## diamminemagnesium chloride (Mg(NH₃)₂Cl₂) (space group No. 12), vacant H site, Wyckoff 8j, x = 0.19, y = 0.4, z = 0.86, at equilibrium with the decomposition phases
r2SCAN+rVV10 with HSE06 band edges results
remark: The perfect crystal gains by a distortion that a defect or a carrier set off in another calculation, so it is probably unstable at 0 K, and these numbers are for the undistorted form
defect formation energy E^f for a mid-gap Fermi level: 2.20 eV

## In₂AlNAs₂ (space group No. 156)
SevenNet-l3i5 (machine-learned potential) results
softest optical mode frequency at q = 0 (negative if unstable): 42.05 cm^-1

## Hf₃TiCr₂Si₄ (space group No. 38)
DFT-HSE06 results
atomic volume: 15 A^3/atom

## NbIr₂ (space group No. 139)
PET-OMat-S (machine-learned potential) results
remark: doubtful: the cell is unstable against strain in DFT
single-crystal elastic constant C11: 187.0 GPa
single-crystal elastic constant C12: 370.6 GPa
single-crystal elastic constant C13: 184.0 GPa
single-crystal elastic constant C33: 419.6 GPa
single-crystal elastic constant C44: 79.01 GPa

## V2S3 (space group P21/m)
r2SCAN shifted to the HSE06 gap results
calculated onset energy in excess of the band gap Eg: 0.19 eV
energy at which direct absorption first reaches 10 per micrometre: 1.62 eV
absorption coefficient at 589 nm from direct transitions: 23 per μm
η_max of an ideal 0.5 μm thick solar cell (direct transitions only): 26.6 %

## KDyS₂ (space group No. 166), temp. 600 K
r2SCAN+rVV10 results
ω at 50% κph accumulation: 63 cm^-1
ω at 90% κph accumulation: 125 cm^-1

## LaBiSbO₆ (space group No. 14)
r2SCAN+rVV10 results
atomic volume: 14 A^3/atom

## SrO3 (space group Aea2)
MACE-MPA-0 (machine-learned potential) results
remark: doubtful: it relaxed to a cell whose proportions differ from the given one's by over 8%
ΔEf: -1.6 eV atom⁻¹